Computed values

Compound & Symmetry & Functional & Result \\
\hline
D03 Fe$_3$Si & - & DFT (PBEsol) & unit cell volume (Z = 4) 168.9 Å³ \\
Al$_4$CdSbAs$_3$Se & Pm & PET-OMat-S (machine-learned potential) & unit cell volume 517.7 Å³; number of atoms in the cell 20 \\
Sr$_2$Sb & I4/mmm & DFT (r2SCAN) & unit cell volume 451.6 Å³; number of atoms in the cell 12; volume per atom 37.64 Å³ \\
Au$_2$PtY & P4/mmm & DFT (PBEsol) & unit cell volume (Z = 1) 73.74 Å³; volume per atom 18.44 Å³ \\